1. Cs2Co2O3(O2) in P2_1/c, #14: r2SCAN+U cell volume (Z = 2) 320.4 Å³, volume per atom 17.80 Å³
2. huntite-type YGa3B4O12: PBEsol unit cell volume (hexagonal axes, Z = 3) 581.0 Å³, volume per atom 9.683 Å³
3. Mn9Fe11Ge12 in P-62m: r2SCAN unit-cell volume (32 atoms) 431.0 Å³
4. SrAu in Pm-3m, #221: r2SCAN+rVV10 unit-cell volume (2 atoms) 53.88 Å³
5. RbUTaS6 in P312: r2SCAN+rVV10 unit cell volume (Z = 1) 264.6 Å³
6. L1₂-ordered Pt3Ag: PBEsol cell volume 61.14 Å³, number of atoms in the cell 4
7. La2Ru4Al3InB2 in I4mm, #107: OFR2 unit cell volume 408.6 Å³, number of atoms in the cell 24
8. L12 Ag3Au: r2SCAN cell volume V (4 atoms) 69.40 Å³